Formula; Space group; Method; Result
BiMgCaH; P4/nmm, tetragonal; TPSSh; "unit cell volume 175.5 Å³; number of formula units Z 2"
SrCaNF; R3m, rhombohedral; PET-MAD-S 1.6 (machine-learned potential); unit cell volume (hexagonal axes, 12 atoms) 211.2 Å³